Calculated properties

formula; space group; functional; result; experiment
V3O7; Pmmn; r2SCAN+U+rVV10; "shear modulus 45.1 GPa; Young's modulus 112 GPa; Poisson ratio 0.25; density 3.65 g/cm³; hydrostatic bulk modulus 48.7 GPa; universal anisotropy index 3.9"; V3O7 (C2/c): density = 3.58 g/cm³
hexagonal Nb₂Sr₄O₉; P6₃/m; DFT-r2SCAN; "electron Frohlich coupling 6.27; mean longitudinal polar phonon 49 meV"; -